DFT results

Calculations on Ba₃Al₂N₄ (Pnna, #52) (temperature: 300) with HSE06 yield a lattice thermal cond. κ_latt ∥ c (T = 300 K, HSE06, Boltzmann eq.) of 1.59 W/(m·K).